Computed values

* ZnCd3STe3 in R3m: DFT (r2SCAN) m_h* (harmonic average over directions) 0.255 m_e, ΔE_mix vs. P-43m Cd4STe3 and P-43m Zn4STe3 7.576 meV/atom
* CaBiS2Br in C2/m: DFT (r2SCAN) m_h* (harmonic average over directions) 2.420 m_e
* RbKSe5 in Cm, monoclinic: DFT-PBEsol m_h* (harmonic average over directions) 0.439 m_e, Hill-averaged shear modulus G_H 10.79 GPa, modulus of elasticity (Hill average) 27.38 GPa, VRH Poisson's ratio 0.269, longitudinal wave speed c_L in a polycrystal 2.825 km/s
* Al2GaB3N6 in P31m, trigonal: DFT (LDA) m_h* (harmonic average over directions) 0.873 m_e